Calculated properties

CsCdI3 (caesium cadmium triiodide) (No. 221) / MACE-MPA-0 (machine-learned potential) / volume of the unit cell (5 atoms) 221.6 Å³
Li2NbP2O8 (No. 58) / DFT (r2SCAN) / volume of the unit cell (Z = 2) 327.9 Å³ / volume per atom 12.61 Å³
LiK3I4 (No. 221) / PET-OMAD-S (machine-learned potential) / volume of the unit cell 316.5 Å³ / number of formula units Z 1
Y4TiN4 (I4/m) / DFT (r2SCAN) / volume of the unit cell 273.8 Å³ / number of formula units Z 2